Computed values

cubic HfAuAl [F-43m] (+1% biaxial strain in the (001) plane) was studied in PBEsol on HSE06 bands + SOC (remark: doubtful), where its Tr(μ_h)/3 at T = 300 K equals 42.91 cm² V⁻¹ s⁻¹, its in-plane averaged hole mobility μ_h (strained plane, T = 300 K) equals 40.15 cm² V⁻¹ s⁻¹ and its p-type carrier mobility at 300 K, perpendicular to the plane of applied strain equals 48.42 cm² V⁻¹ s⁻¹.